Calculated properties

ZnGaON (space group R3m) by HISS -> computed band gap by HISS 3.30 eV, computed excess of the least direct gap over the band gap by HISS 0.00 eV
AlGeTe (space group R-3m) by rev-vdW-DF2 -> formation energy -0.29 eV per atom